Simulation summary

- tetragonal PtLi₂H₄ (P4/mmm): PBEsol total magnetic moment per formula unit 0.00 μB
- LiLuP2Se6 (P-31c): r2SCAN+rVV10 total magnetic moment per formula unit 0.00 μB
- hcp yttrium trihydride (P6₃cm): r2SCAN total magnetic moment per formula unit 0.00 μB
- orthorhombic Co₆Fe₄MnGe (Imm2): r2SCAN (remark: another spin order may be lower) total magnetic moment per formula unit 24.95 μB
- orthorhombic Mn₃Rb₂Te₄ (C222): r2SCAN+rVV10 total magnetic moment per formula unit 5.00 μB
- monoclinic MnCrY₂O₆ (P2₁/c): PBE+U (remark: other calculations of this phase find no net moment) total magnetic moment per formula unit 7.0 μB
- Ta6C3N (R3): r2SCAN total magnetic moment per formula unit 0.00 μB
- rhombohedral Ag₂Ca₃ (R-3): BEEF-vdW total magnetic moment per formula unit 0.00 μB
- 3R-tantalum carbosulfide: r2SCAN+D4 total magnetic moment per formula unit 0.00 μB
- LaF (P321): r2SCAN total magnetic moment per formula unit 0.00 μB
- triclinic Ti₂K₂F₉ (P1): r2SCAN+U total magnetic moment per formula unit 1.00 μB
- Ti4CoAg (P4/mmm): HSE06 total magnetic moment per formula unit 0.51 μB
- monoclinic Mg₃Si₄O₁₂ (Cc): r2SCAN+rVV10 total magnetic moment per formula unit 0.00 μB
- orthorhombic ThGaO (Cmcm): PBEsol total magnetic moment per formula unit 0.00 μB
- Hf8Si8PS7 (P4mm): r2SCAN total magnetic moment per formula unit 0.00 μB
- rhombohedral BaTeF₆ (R-3): r2SCAN+rVV10 total magnetic moment per formula unit 0.00 μB
- orthorhombic GaZnAuLi₃As₃ (C222₁): r2SCAN total magnetic moment per formula unit 0.00 μB
- hexagonal Al₃MnTiHf₂ (P6mm): mBEEF (remark: doubtful; another spin order may be lower) total magnetic moment per formula unit 2.05 μB
- RuBe5 (F-43m): r2SCAN total magnetic moment per formula unit 0.00 μB
- triclinic Yb₂ZnS₂O₁₄Te₂ (P-1): r2SCAN total magnetic moment per formula unit 2.00 μB
- tetragonal Pt₈CsSi₈ (P4/m): r2SCAN total magnetic moment per formula unit 0.00 μB
- tetragonal SnRuSr₂O₆ (I4/m): revPBE (remark: another spin order may be lower) total magnetic moment per formula unit 2.0 μB
- rhombohedral AlFe₃Mn₂S₈ (R-3m): r2SCAN (remark: another spin order may be lower) total magnetic moment per formula unit 4.98 μB
- La3TiN4F (I4/mcm): r2SCAN total magnetic moment per formula unit 0.00 μB
- cubic Ir₇Ti₉N₂ (Pm-3m): r2SCAN (remark: the magnetic order is undecided) total magnetic moment per formula unit 1.93 μB
- tetragonal Ag₂SiO₅ (I4₁/a): r2SCAN total magnetic moment per formula unit 0.00 μB
- LiCo2Rh (P-3m1): r2SCAN (remark: the magnetic order is undecided) total magnetic moment per formula unit 4.11 μB
- Co2NiGa3 (P-3m1): r2SCAN total magnetic moment per formula unit 0.00 μB
- Sc2NF3 (Pn-3m): r2SCAN total magnetic moment per formula unit 0.00 μB
- orthorhombic CuTiSi (Pnma): PBE total magnetic moment per formula unit 0.00 μB
- hexagonal Pd₂Sc (P6₂22): PBEsol total magnetic moment per formula unit 0.00 μB
- rhombohedral V₃YO₆ (R3): r2SCAN+D3(BJ) (remark: another spin order may be lower) total magnetic moment per formula unit 6.0 μB